Task: estimate the PW91 result for LaGdO2S (P3m1) (remark: another spin order may be lower).
Answer: magnetic moment 7.0 μB per formula unit

Task: estimate the DFT-r2SCAN result for B2 VTc.
Answer: net moment per formula unit 0.00 μB

Task: estimate the DFT-PBE result for hexagonal Zr5Ge3 (P63/mcm).
Answer: magnetic moment 0.00 μB/formula unit

Task: estimate the r2SCANh result for rhombohedral RbScSe2 (R-3m).
Answer: net moment 0.00 μB/formula unit